Computed values

formula & symmetry & functional & remark & result \\
\hline
Sr3V2Se7 & I4/mmm & PBEsol & - & cell volume V (Z = 2) 587.1 Å³; volume per atom 24.46 Å³ \\
Sr$_{3}$Ca$_{3}$CuNi$_{4}$O$_{15}$ & C2 & r2SCAN & - & conventional cell volume (52 atoms) 614.1 Å³ \\
magnetite (iron(II,III) oxide) & Fd$\bar{3}$m & PBE & not the ground state & cell volume 617.9 Å³; number of atoms in the cell 56 \\
Na2TaNbO6 & P4/m & PBE & - & conventional cell volume 122.4 Å³; number of atoms in the cell 10; volume per atom 12.24 Å³ \\